Computed values

Task: estimate the r²SCAN result for a Ca atom occupying a Hf lattice site complexed with a S atom occupying an O lattice site (Ca_Hf–S_O) in monoclinic hafnia.
Answer: metastable transition level ε(3+/2+) measured from the VBM 0.32 eV, metastable transition level ε(2+/+) measured from the VBM 1.40 eV, metastable transition level ε(+/0) measured from the VBM 0.91 eV, metastable acceptor ionization energy (0/-) 2.23 eV and metastable transition level ε(-/2-) measured from the VBM 1.54 eV